First-principles data

a (110)-oriented Ti4Pb2O9F2 surface [C2/m] (Pb-terminated, with O beneath) was studied in r2SCAN meta-GGA, where its directionally averaged tensile surface stress equals 1.0 N/m.
a (110)-oriented Heusler SnNbCo2 surface (SnNbCo2-terminated, with SnNbCo2 beneath) was studied in r2SCAN meta-GGA, where its directionally averaged tensile surface stress equals 4.0 N/m.
The (111) surface of Nb3Te [Pm-3n] (ending in half a plane of Nb over Te) was studied in r2SCAN meta-GGA, where its directionally averaged tensile surface stress equals 1.8 N/m.
Within r2SCAN meta-GGA, a (110)-oriented NbCu3O4 surface [I-42m] (terminated by a half-occupied layer of Cu, with O beneath) is found to have a directionally averaged tensile surface stress of -1.7 N/m.
Within r2SCAN meta-GGA, the (010) surface of VO2(M1) [P21/c] (ending in O over V) is found to have a directionally averaged tensile surface stress of -0.3 N/m.
a (01-12)-oriented Ru2Ba3O9 surface [R-3c] (O-terminated, with BaO beneath) was studied in r2SCAN meta-GGA, where its directionally averaged tensile surface stress equals 1.0 N/m.
The (001) surface of Ag3SeF8 [C222] (ending in half a plane of AgF2 over Ag) was studied in r2SCAN meta-GGA, where its directionally averaged tensile surface stress equals 0.2 N/m.
Within r2SCAN meta-GGA, a (103)-oriented Pd2LaGe2 surface [I4/mmm] (Pd-terminated, with Ge beneath) is found to have a directionally averaged tensile surface stress of 0.8 N/m.
a (210)-oriented VTiF6 surface [Fm-3m] (terminated by F (out of TiVF4), with a half-occupied layer of F, TiVF3 (out of TiVF4) and 2 F beneath) was studied in r²SCAN+U, where its directionally averaged tensile surface stress equals -0.2 N/m.
Within r2SCAN meta-GGA, a (100)-oriented half-Heusler yttrium palladium bismuthide surface (terminated by a half-occupied layer of Pd, with YBi beneath) is found to have a directionally averaged tensile surface stress of 0.7 N/m.
a (101)-oriented Zr2BiO2 surface [I4/mmm] (terminated by a half-occupied layer of Bi, with O beneath) was studied in r2SCAN meta-GGA, where its directionally averaged tensile surface stress equals 2.1 N/m.
a (14-50)-oriented VIn3O6 surface [R-3] (terminated by O (out of InO2), with O, InO (out of InO2) and In2O3 beneath) was studied in r2SCAN meta-GGA, where its directionally averaged tensile surface stress equals 1.1 N/m.
Within r2SCAN meta-GGA, a (110)-oriented RhTi2 surface [I4/mmm] (RhTi2-terminated, with RhTi2 beneath) is found to have a directionally averaged tensile surface stress of 1.7 N/m.
a (001)-oriented IrSrO4 surface [Pbcm] (terminated by a half-occupied layer of IrO, with O beneath) was studied in r2SCAN meta-GGA, where its directionally averaged tensile surface stress equals 0.4 N/m.
Within r2SCAN meta-GGA, a (001)-oriented Al4IrGe surface [I41/amd] (terminated by a half-occupied layer of IrGe, with 4 Al beneath) is found to have a directionally averaged tensile surface stress of 0.2 N/m.
Within r2SCAN meta-GGA, a (001)-oriented AgTbAs2 surface [Pnma] (TbAgAs-terminated, with As beneath) is found to have a directionally averaged tensile surface stress of 0.5 N/m.
a (001)-oriented CuFeSb surface [P4/nmm] (Sb-terminated, with Cu beneath) was studied in r2SCAN meta-GGA, where its directionally averaged tensile surface stress equals 2.0 N/m.
a (01-12)-oriented FeTi2P3O12 surface [R-3c] (terminated by a half-occupied layer of Fe, with O beneath) was studied in r2SCAN meta-GGA, where its directionally averaged tensile surface stress equals 0.5 N/m.
Within r2SCAN meta-GGA, a (0001)-oriented Sn6Mn6Tb surface [P6/mmm] (terminated by a half-occupied layer of Sn, with Sn beneath) is found to have a directionally averaged tensile surface stress of 1.6 N/m.
a (100)-oriented BiAuPd2 surface [Fm-3m] (terminated by a half-occupied layer of Pd, with AuBi beneath) was studied in r2SCAN meta-GGA, where its directionally averaged tensile surface stress equals 1.1 N/m.
a (001)-oriented SnVO5P surface [P-1] (SnO-terminated, with O beneath) was studied in r²SCAN+U, where its directionally averaged tensile surface stress equals 0.3 N/m.
a (001)-oriented ZrHoSb surface [I4/mmm] (Ho-terminated, with Sb beneath) was studied in r²SCAN+rVV10, where its directionally averaged tensile surface stress equals -0.8 N/m.
Within r²SCAN+rVV10, a (010)-oriented ordered ZnTe0.8S0.2 surface [Imm2] (Zn-terminated, with Te, Te, Zn and ZnS beneath) is found to have a directionally averaged tensile surface stress of 0.4 N/m.
Within r2SCAN meta-GGA, the (110) surface of L12 Pt3Zn [Pm-3m] (ending in half a plane of PtZn over 2 Pt) is found to have a directionally averaged tensile surface stress of 2.0 N/m.
Within r2SCAN meta-GGA, the (100) surface of Co2VSn [Fm-3m] (ending in half a plane of Co over VSn) is found to have a directionally averaged tensile surface stress of 1.6 N/m.
Within r2SCAN meta-GGA, a (001)-oriented PbSr surface [Cmcm] (terminated by a half-occupied layer of PbSr, with PbSr beneath) is found to have a directionally averaged tensile surface stress of 0.9 N/m.
Within r2SCAN meta-GGA, a (100)-oriented PtYGe surface [Pnma] (terminated by a half-occupied layer of Y, with Ge beneath) is found to have a directionally averaged tensile surface stress of 1.2 N/m.
Within r2SCAN meta-GGA, the (111) surface of BiAlS2 [C2/c] (ending in 2 S over Bi) is found to have a directionally averaged tensile surface stress of 0.2 N/m.
Within r²SCAN+rVV10, the (010) surface of AgCd2GaSe2S2 [Cm] (ending in AgCd2GaSe2S2 over AgCd2GaSe2S2) is found to have a directionally averaged tensile surface stress of 0.5 N/m.
a (102)-oriented ordered Mg0.25Zn0.75Te surface [I-42m] (MgZn3Te4-terminated, with MgZn3Te4 beneath) was studied in r²SCAN+rVV10, where its directionally averaged tensile surface stress equals 0.3 N/m.
Within r2SCAN meta-GGA, a (210)-oriented K2InCl5·H2O surface [Pnma] (H-terminated, with KClO beneath) is found to have a directionally averaged tensile surface stress of 0.1 N/m.
Within r2SCAN meta-GGA, a (001)-oriented Bi2NdO4Cl surface [P4/mmm] (terminated by a half-occupied layer of Cl, with Bi beneath) (remark: 4f levels left out) is found to have a directionally averaged tensile surface stress of 0.0 N/m.